First-principles data

## Cu1 Ge3 La2 Rh2 (space group Amm2)
DFT-r2SCAN results
G-modulus: 62.1 GPa
Young's modulus E: 157 GPa
Poisson's ratio (μ): 0.26
crystallographic density Dx: 8.04 g/cm³
inverse volume compressibility: 111 GPa
universal anisotropy: 0.17

## C30H30Gd2N2O16 (space group P-1)
r2SCAN+rVV10 results
V/N: 10 Å³ per atom